DFT results

## KTmCdBr6 (space group P-31c)
r2SCAN+rVV10 results
remark: 4f levels left out
E_above_hull: 21 meV atom⁻¹
D_calc: 4.37 g/cm^3

## W2Ba3O9 (space group No. 167), vanadium on the W site, at the allowed chemical potentials that minimize its formation energy
r2SCAN with HSE06 band edges results
remark: further charges may be stable
formation energy (charge +1, Fermi level at VBM): 1.11 eV
formation energy (charge 0, Fermi level at VBM): 2.01 eV
formation energy (charge -1, Fermi level at VBM): 3.25 eV
formation energy (charge -2, Fermi level at VBM): 7.67 eV

## GaMgNi (space group No. 38)
PET-OMat-S (machine-learned potential) results
min. optical phonon freq. at Γ (imag. as negative): 75.21 cm^-1

## Ba2IrPdZn6 (space group Fm-3m)
r²SCAN results
ε1 at 633 nm: 8.4
imaginary part of the dielectric constant at a wavelength of 633 nm: 9.9

## InGaN2 (010) [Pmc21] [wurtzite (10-10)] deposited on AlInN2 (010) [Pmc21] [wurtzite (10-10)]
r2SCAN+rVV10 results
ideal work of separation: 3.81 J/m^2
shortest interatomic distance across the interface: 2.15 Å
potential step due to the interface dipole: 0.105 eV

## TaVPd (space group P4mm)
r²SCAN results
average volume per atom: 15.5 Å³ per atom

## MnZn6 (space group R-3m)
r²SCAN results
shortest Zn–Zn bond length: 2.49 Å
nearest-neighbour bond length d(Mn–Zn): 2.65 Å

## CuInS2 (101) [I-42d] deposited on BN (0001) [P63/mmc]
r2SCAN+rVV10 results
ideal work of separation: 0.238 J/m^2
shortest interatomic distance across the interface: 3.15 Å
potential step due to the interface dipole: 0.223 eV

## Ca2SnSe3 (space group P-3m1), at 300 K
r2SCAN+rVV10 results
cubic anharmonicity of the forces at classical thermal amplitudes as a percentage of the harmonic term: 20
Γ_4ph as a percentage of Γ_total for heat-carrying phonons: 16
percentage contribution of tunneling to thermal conductivity: 13

## KNaPb2Cl6 (space group R3)
r2SCAN shifted to the HSE06 gap + SOC results
ordinary refractive index at 589 nm: 1.99
index of refraction along c at a wavelength of 589 nm: 1.97

## hexagonal molybdenum(IV) telluride, Ag_Mo, 1 in every 8 substituted
LDA results
remark: doubtful: the moment doesn't fit the electron count, so bands are partly filled on this k-mesh
total spin magnetic moment of the cell: 0.779 μB
highest spin moment of any atom: 0.609 μB

## Al5CuRe8 (space group No. 123)
r²SCAN results
average volume per atom: 14.0 Å³ per atom

## In5ScY4 (space group No. 123)
r²SCAN results
density of states at the Fermi level: 0.47 per eV per atom

## beta-Cs2I4O11, Ca_Cs, 4e Wyckoff site, (x, y, z) = (0.12, 0.25, 0.06)
r2SCAN with HSE06 band edges results
(+1/−1) charge transition level above the VBM: 2.72 eV
(+1/−1) charge transition level below the CBM: 1.61 eV

## SnAc3N (space group No. 221)
r2SCAN+rVV10 results
reflectance at a wavelength of 450 nm: 47 %
reflectance at a wavelength of 550 nm: 45 %
reflectance at a wavelength of 633 nm: 51 %
reflectance at a wavelength of 650 nm: 50 %

## dry ice (carbon dioxide)
MACE-MPA-0+D3(BJ) (machine-learned potential) results
min. optical phonon freq. at Γ (imag. as negative): 34.62 cm^-1

## WNiSrBaO6 (space group No. 216)
r2SCAN+U results
electron effective mass for density of states calculations: 5.1 m_e
CB effective density of states at 300 K: 2.9e+20 cm⁻³
CB1–CB2 separation within the CBM spin channel: 0.12 eV
hole effective mass: 2.5 m_e
DOS effective mass m*_DOS (holes): 7.0 m_e
Nv at 300 K: 4.6e+20 cm⁻³

## ZnCoRhNb (space group No. 119), 20 GPa
PBEsol results
min. optical phonon freq. at Γ (imag. as negative): 188.1 cm^-1

## ordered Mg0.75Zn0.25Se (space group No. 38), -2% (010) biaxial strain
r²SCAN results
min. optical phonon freq. at Γ (imag. as negative): 19.65 cm^-1
direction-averaged optical dielectric constant: 4.503
directionally averaged long-wavelength refractive index: 2.122

## TaCuRb2S4 (space group No. 70), temperature: 300 K
r2SCAN+rVV10 results
lattice thermal conductivity κL: 0.94 W m⁻¹ K⁻¹
isotopically pure κph: 0.94 W m⁻¹ K⁻¹
lattice thermal conductivity including grain-boundary scattering (100 nm grains): 0.80 W m⁻¹ K⁻¹
lattice thermal diffusivity: 0.67 mm²/s
isochoric heat capacity per unit volume: 1.39 MJ/(m³ K)
heat-capacity-weighted relative anharmonic linewidth (% of phonon frequency): 3.7

## scandium oxide chloride (space group No. 59), Zr_Sc, at the allowed chemical potentials that minimize its formation energy
r2SCAN+rVV10 with HSE06 band edges results
formation energy (charge +1, Fermi level at VBM): -3.97 eV
formation energy (charge 0, Fermi level at VBM): 0.84 eV
formation energy (charge -1, Fermi level at VBM): 6.21 eV
formation energy (charge -2, Fermi level at VBM): 12.00 eV
formation energy (charge -3, Fermi level at VBM): 18.14 eV

## V3Mn2O8 (space group No. 12)
r2SCAN+U results
mean force-constant self-term for Mn: 120 N/m
mean force-constant self-term for V: 359 N/m
mean force-constant self-term for O: 208 N/m

## BaCoSe2O6 (space group No. 62)
r2SCAN+U results
average partial charge on barium by Bader partitioning: 1.69 e
average partial charge on cobalt by Bader partitioning: 1.45 e
average partial charge on selenium by Bader partitioning: 2.00 e
average partial charge on oxygen by Bader partitioning: -1.19 e

## Fe3Ni4Zn (space group Pmmm)
r²SCAN results
d ln M/d ln V: 0.48

## YBiV2O8 (space group I-4m2), at 300 K
r²SCAN results
lattice thermal conductivity along the a axis: 3.0 W m⁻¹ K⁻¹
lattice thermal conductivity along the b axis: 3.0 W m⁻¹ K⁻¹
lattice part of the thermal conductivity along c: 4.1 W m⁻¹ K⁻¹

## Th2N2S (space group No. 164), (01-11) slab
r2SCAN+rVV10 results
surface ionization energy: 4.55 eV

## Ga3AuBa (space group No. 107)
r²SCAN results
plasma frequency: 5.35 eV
rms Fermi velocity ⟨v_F²⟩^(1/2): 7.80 ×10⁵ m/s
ρ0λ product: 14.0 ×10⁻¹⁶ Ω m²
lowest Drude plasma frequency: 4.35 eV
maximum plasma frequency: 5.79 eV
ρλ product along the best axis: 11.7 ×10⁻¹⁶ Ω m²

## CaP2GeO6 (space group R-3)
PBEsol results
min. optical phonon freq. at Γ (imag. as negative): -154.0 cm^-1

## Gd3La5O12 (space group No. 1)
r²SCAN results
elastic constant C11: 195 GPa
elastic constant C12: 90.7 GPa
elastic constant C13: 92.0 GPa
elastic constant C22: 193 GPa
elastic constant C23: 96.9 GPa
elastic constant C33: 196 GPa

## zincochromite (zinc chromite), (311) slab, terminated by a half layer of Cr, with 3 O beneath
r2SCAN+U results
mean surface excess energy per unit area: 2.03 J/m^2
filled surface-state level above Ev: 1.25 eV
onset of empty surface states below the bulk CB edge: 1.00 eV
mean direction-averaged surface stress (tensile positive): 0.1 N/m

## NiCo2Fe2 (space group No. 107), (110) slab, 6.9 Å thick film
r2SCAN+rVV10 results
remark: doubtful: it includes the strain energy of another functional's geometry
surface energy: 2.74 J/m^2

## Sn3FeCu2S8 (space group No. 166)
r2SCAN+U and PBEsol+U results
ν of the strongest IR band: 228 cm^-1
IR intensity of the most intense mode: 2268 km/mol
total intensity of the IR-active modes: 4027 km/mol
highest polar longitudinal optical phonon frequency: 358 cm^-1